PBEsol gives A15 Mo3Ge (Pm-3n) an electronic DOS in a window of about ±0.4 eV centered on the Fermi energy of 0.505 states/eV per atom, a G_Hill of 128.0 GPa, an E_VRH of 329.4 GPa, an elastic stiffness coefficient c11 of 470.0 GPa, an elastic stiffness coefficient c12 of 152.0 GPa and an elastic stiffness coefficient c44 of 110.6 GPa.